At the r2SCAN+rVV10 level, Bi<sub>8</sub>Cu<sub>3</sub>LiTe<sub>2</sub> [#160] shows a cell volume (hexagonal axes, Z = 3) of 1221 Å³.